DFT results

| formula | symmetry | method | result |
|---|---|---|---|
| PtNi4Ca2Ge3 | #115 | r²SCAN | convex hull distance ΔE_hull 89 meV atom⁻¹; cohesive energy 4.51 eV per atom; DOS at E_F 0.76 per eV per atom; bare Sommerfeld coefficient 17.8 mJ/(mol K²); mass density 7.46 g/cm^3; formation energy with SOC -0.500 eV per atom |
| MnCeSi | #129 | r²SCAN | convex hull distance ΔE_hull 0.0 meV atom⁻¹; cohesive energy 4.55 eV per atom; DOS at E_F 0.36 per eV per atom; bare Sommerfeld coefficient 2.52 mJ/(mol K²); mass density 5.88 g/cm^3 |
| Zn12CuHf3 | #123 | r²SCAN | convex hull distance ΔE_hull 30 meV atom⁻¹; cohesive energy 2.72 eV per atom; DOS at E_F 0.33 per eV per atom; bare Sommerfeld coefficient 12.5 mJ/(mol K²); mass density 9.42 g/cm^3; formation energy with SOC -0.181 eV per atom |
| Ca4AmN5 | I4/m | r²SCAN | convex hull distance ΔE_hull 32 meV atom⁻¹; cohesive energy 4.43 eV per atom; DOS at E_F 0.29 per eV per atom; bare Sommerfeld coefficient 6.8 mJ/(mol K²); mass density 5.40 g/cm^3; formation energy with SOC -1.057 eV per atom |
| Au5Mg3 | #65 | r²SCAN | convex hull distance ΔE_hull 13 meV atom⁻¹; cohesive energy 3.28 eV per atom; DOS at E_F 0.25 per eV per atom; bare Sommerfeld coefficient 4.80 mJ/(mol K²); mass density 12.62 g/cm^3; formation energy with SOC -0.505 eV per atom |
| Zn4MgLa2Si3 | #115 | r²SCAN | convex hull distance ΔE_hull 66 meV atom⁻¹; cohesive energy 3.40 eV per atom; DOS at E_F 0.21 per eV per atom; bare Sommerfeld coefficient 5.0 mJ/(mol K²); mass density 5.60 g/cm^3 |
| Ir3Ga | Imm2 | r²SCAN | convex hull distance ΔE_hull 71 meV atom⁻¹; cohesive energy 6.20 eV per atom; DOS at E_F 0.78 per eV per atom; bare Sommerfeld coefficient 7.40 mJ/(mol K²); mass density 18.94 g/cm^3; formation energy with SOC -0.144 eV per atom |
| IrY3 | #63 | r²SCAN | convex hull distance ΔE_hull 38 meV atom⁻¹; cohesive energy 5.43 eV per atom; DOS at E_F 0.92 per eV per atom; bare Sommerfeld coefficient 8.64 mJ/(mol K²); mass density 6.98 g/cm^3; formation energy with SOC -0.554 eV per atom |